Computed values

compound & space group & system & functional & remark & result \\
\hline
Mn1 O6 Pt3 & Cmmm, orthorhombic & at 300 K & r2SCAN+U & - & lattice thermal conductivity (a) 31 W/(m K); lattice thermal conductivity (b) 23 W/(m K); lattice thermal conductivity (c) 41 W/(m K) \\
ordered Ba0.2Ca0.8Se & C2/m, monoclinic & at 300 K & r2SCAN+rVV10 & - & lattice thermal conductivity 4.3 W/(m K); isotopically pure lattice thermal conductivity 4.4 W/(m K); lattice thermal conductivity in 100 nm grains 2.9 W/(m K); lattice thermal diffusivity 3.0 mm²/s; isochoric heat capacity 1.43 MJ/(m³ K); heat capacity weighted anharmonic linewidth percent of frequency 1.2 \\
ordered Sn0.25Ge0.75O2 & Immm, orthorhombic & at 600 K & r2SCAN & - & lattice thermal conductivity (a) 13 W/(m K); lattice thermal conductivity (b) 10 W/(m K); lattice thermal conductivity (c) 7.2 W/(m K) \\
colinowensite (Han purple) & - & at 300 K & r2SCAN & - & lattice thermal conductivity 1.8 W/(m K); isotopically pure lattice thermal conductivity 1.8 W/(m K); lattice thermal conductivity in 100 nm grains 1.7 W/(m K); lattice thermal diffusivity 0.89 mm²/s; isochoric heat capacity 2.04 MJ/(m³ K); heat capacity weighted anharmonic linewidth percent of frequency 3.1 \\
Ga2 Ge1 Te1 & I-42d, tetragonal & at 600 K & r2SCAN+rVV10 & - & lattice thermal conductivity (a) 5.0 W/(m K); lattice thermal conductivity (b) 5.0 W/(m K); lattice thermal conductivity (c) 4.4 W/(m K) \\
corundum-type lutetium sulfide & - & at 600 K & r2SCAN & - & lattice thermal conductivity 3.1 W/(m K); isotopically pure lattice thermal conductivity 3.1 W/(m K); lattice thermal conductivity in 100 nm grains 1.9 W/(m K); lattice thermal diffusivity 1.8 mm²/s; isochoric heat capacity 1.71 MJ/(m³ K); heat capacity weighted anharmonic linewidth percent of frequency 3.7 \\
Ga2 Mg1 Se3 Te1 & P1, triclinic & at 300 K & r2SCAN+rVV10 & - & lattice thermal conductivity 6.1 W/(m K); isotopically pure lattice thermal conductivity 6.2 W/(m K); lattice thermal conductivity in 100 nm grains 3.2 W/(m K); lattice thermal diffusivity 4.2 mm²/s; isochoric heat capacity 1.45 MJ/(m³ K); heat capacity weighted anharmonic linewidth percent of frequency 0.86 \\
Co1 O7 P2 Zn1 & P21/c, monoclinic & at 600 K & r2SCAN+U & - & lattice thermal conductivity 1.9 W/(m K); isotopically pure lattice thermal conductivity 2.0 W/(m K); lattice thermal conductivity in 100 nm grains 1.8 W/(m K); lattice thermal diffusivity 0.60 mm²/s; isochoric heat capacity 3.26 MJ/(m³ K); heat capacity weighted anharmonic linewidth percent of frequency 5.3 \\
VS3 & P21/m & at 300 K & r2SCAN+rVV10 & - & lattice thermal conductivity 8.0 W/(m K); isotopically pure lattice thermal conductivity 8.1 W/(m K); lattice thermal conductivity in 100 nm grains 5.6 W/(m K); lattice thermal diffusivity 4.0 mm²/s; isochoric heat capacity 2.00 MJ/(m³ K); heat capacity weighted anharmonic linewidth percent of frequency 1.9 \\
LaCr4Se8 & R-3m & at 300 K & r2SCAN & metallic, and in good metals electrons carry most of the heat; the lattice part leaves out scattering by electrons, so may be too high & lattice thermal conductivity (a) 3.3 W/(m K); lattice thermal conductivity (b) 3.3 W/(m K); lattice thermal conductivity (c) 1.5 W/(m K) \\
barium hexaselenohypodiphosphate & P21/c, monoclinic & at 600 K & r2SCAN+rVV10 & - & lattice thermal conductivity (a) 0.53 W/(m K); lattice thermal conductivity (b) 0.48 W/(m K); lattice thermal conductivity (c) 0.72 W/(m K) \\
Bi1 O2 Y2 & I4/mmm, tetragonal & at 300 K & r2SCAN & metallic, and in good metals electrons carry most of the heat; the lattice part leaves out scattering by electrons, so may be too high & lattice thermal conductivity (a) 5.6 W/(m K); lattice thermal conductivity (b) 5.6 W/(m K); lattice thermal conductivity (c) 1.2 W/(m K) \\
Ga2 Ge1 O4 & Ama2, orthorhombic & at 600 K & r2SCAN & - & lattice thermal conductivity (a) 1.7 W/(m K); lattice thermal conductivity (b) 1.7 W/(m K); lattice thermal conductivity (c) 2.8 W/(m K) \\
Al2 Ca1 N6 Si2 Sr1 & P1, triclinic & at 300 K & r2SCAN & - & lattice thermal conductivity 13 W/(m K); isotopically pure lattice thermal conductivity 13 W/(m K); lattice thermal conductivity in 100 nm grains 6.0 W/(m K); lattice thermal diffusivity 5.7 mm²/s; isochoric heat capacity 2.25 MJ/(m³ K); heat capacity weighted anharmonic linewidth percent of frequency 1.1 \\
Fe2 In1 O6 Sn1 & P1, triclinic & at 600 K & r2SCAN+U & - & lattice thermal conductivity (a) 4.0 W/(m K); lattice thermal conductivity (b) 4.2 W/(m K); lattice thermal conductivity (c) 4.0 W/(m K) \\
Ag2Cr2SnS6 & C2/m & at 600 K & r2SCAN & - & lattice thermal conductivity 2.5 W/(m K); isotopically pure lattice thermal conductivity 2.5 W/(m K); lattice thermal conductivity in 100 nm grains 1.9 W/(m K); lattice thermal diffusivity 1.4 mm²/s; isochoric heat capacity 1.80 MJ/(m³ K); heat capacity weighted anharmonic linewidth percent of frequency 6.7 \\